{"formula": "cubic AuPt4Se8", "sg": "F-43m", "xc": "r2SCAN", "spectral reflectance R(λ) at 450 nm [%]": 46, "spectral reflectance R(λ) at 550 nm [%]": 44, "spectral reflectance R(λ) at 633 nm [%]": 40, "spectral reflectance R(λ) at 650 nm [%]": 39}
{"formula": "rhombohedral Cd4S3Se", "sg": "R3m", "xc": "r²SCAN+rVV10", "effective mass of holes in the a–b plane [m_0]": 0.69, "hole effective mass along c [m_0]": 29}
{"formula": "monoclinic BiO6Sr2Y", "sg": "P2_1/c", "case": "evaluated at temperature T = 600 K", "xc": "r2SCAN", "lattice heat conductivity [W/m-K]": 1.9, "lattice thermal conductivity κ_pure of isotopically pure material [W/m-K]": 1.9, "lattice thermal conductivity κL for 100 nm grains [W/m-K]": 1.6, "phonon thermal diffusivity [mm²/s]": 0.72, "isochoric heat capacity Cv [MJ/(m³ K)]": 2.65, "heat-capacity-weighted anharmonic linewidth (% of frequency)": 6.7}
{"formula": "HfCrRuGa", "sg": "F-43m", "xc": "r²SCAN with spin–orbit coupling", "orbital magnetic moment of hafnium with spins along the a axis [μB]": -0.017, "orbital magnetic moment of chromium with spins along the a axis [μB]": -0.041, "orbital magnetic moment of ruthenium with spins along the a axis [μB]": 0.010}
{"formula": "orthorhombic AlAu3La2", "sg": "Pmm2", "xc": "r2SCAN", "total DOS at the Fermi energy calculated with SOC [per eV per atom]": 0.63}
{"formula": "triclinic Ge4NaO13Pr3", "sg": "P-1", "xc": "r2SCAN", "EFG Vzz (Na) [×10²¹ V/m²]": 0.98, "Na-site field-gradient asymmetry parameter": 0.60, "magnitude of e²qQ/h at the Na site [MHz]": 2.46, "highest nuclear quadrupole resonance frequency of sodium [MHz]": 1.30}
{"formula": "BaCa(CO3)2", "sg": "P21/m", "case": "La on Ca's site", "xc": "r²SCAN with HSE06 band edges", "remark": "further charges may be stable", "full width at half maximum of the emission band at 300 K for hole capture at charge -1 [eV]": 1.00}
{"formula": "cubic CH4", "sg": "I-43m", "case": "under an applied pressure of 1.5 GPa", "xc": "HSE06+BSE", "exciton binding energy (lowest direct state) [eV]": 1.660, "lowest optically allowed excitonic transition energy [eV]": 8.135, "index of refraction n at a wavelength of 589 nm accounting for electron-hole attraction": 1.600}
{"formula": "monoclinic SSbTe", "sg": "C2/m", "xc": "optB86b-vdW", "mass density [g cm⁻³]": 5.35, "electronic DOS g(EF) [per eV per atom]": 0.232}
{"formula": "orthorhombic AuSc2Y", "sg": "Immm", "xc": "r2SCAN", "unscreened Drude plasma frequency ħω_p [eV]": 3.46, "minimum Drude plasma frequency over polarization directions [eV]": 2.92, "position of the lowest plasmon resonance [eV]": 12.35, "Q_LSP (−ε′/ε″) at 633 nm": 0.10, "solar absorptance αs (opaque) [%]": 42, "visible light transmission (VLT) through a 10 nm film [%]": 32}
{"formula": "rhombohedral Ni7Rh2Y3", "sg": "R-3m", "xc": "r2SCAN", "mean atoms-in-molecules (AIM) charge on Y [e]": 1.60, "mean atoms-in-molecules (AIM) charge on Ni [e]": -0.51, "mean atoms-in-molecules (AIM) charge on Rh [e]": -0.64}
{"formula": "Cr5Ga", "sg": "Cmmm", "xc": "r2SCAN", "mass density [g cm⁻³]": 6.84, "energy above the lowest-energy combination of other phases [meV/atom]": 18, "cohesive energy Ec [eV per atom]": 3.41, "electronic DOS g(EF) [per eV per atom]": 0.04}
{"formula": "orthorhombic Br5Rb2Tl2", "sg": "Ima2", "xc": "r²SCAN+rVV10", "nearest-neighbour bond length d(Tl–Br) [angstrom]": 2.84, "nearest-neighbour bond length d(Rb–Br) [angstrom]": 3.43}
{"formula": "tetragonal Mn3Pd4Zn", "sg": "I4/mmm", "xc": "r2SCAN", "maximum spin moment within an atomic sphere [μB]": 4.14}
{"formula": "Tl (0001) bonded to rock salt-structured MgO (110)", "xc": "r²SCAN+rVV10", "interfacial separation [angstrom]": 2.52}
{"formula": "interface of In0.1875Ga0.8125As0.9375P0.0625 with In0.9375Al0.0625As, coherently strained to (001)-oriented InP", "xc": "HSE06 with spin–orbit coupling", "CBM of In0.9375Al0.0625As relative to In0.1875Ga0.8125As0.9375P0.0625 [eV]": -0.219, "VBM of In0.1875Ga0.8125As0.9375P0.0625 relative to In0.9375Al0.0625As [eV]": 0.008, "calculated bandgap of In0.1875Ga0.8125As0.9375P0.0625 [eV]": 0.676, "calculated bandgap of In0.9375Al0.0625As [eV]": 0.465}